* Li2InBS4 (Aem2): r2SCAN0 (remark: doubtful: it includes the strain energy of another functional's geometry) energy relative to the I-4 order 39.50 meV/atom
* CuHg2GaSe4 (Fmm2): mBEEF (remark: doubtful: it includes the strain energy of another functional's geometry) energy relative to the I-4 order 11.76 meV/atom